formula	space group	theory	ΔEf [eV atom⁻¹]
Sc5Ru4Au	P4/mmm	PET-MAD-S 1.6 (machine-learned potential)	-0.7